According to r²SCAN, orthorhombic Co$_5$IrPt$_6$ (Immm, orthorhombic) has an absolute value of the spin moment μ$_S$ at the Co site (SOC included) of 2.21 Bohr magnetons, an absolute value of the spin moment μ$_S$ at the Ir site (SOC included) of 0.67 Bohr magnetons, an absolute value of the spin moment μ$_S$ at the Pt site (SOC included) of 0.36 Bohr magnetons and a spin contribution to the total magnetic moment with SOC of 13.20 μB per formula unit.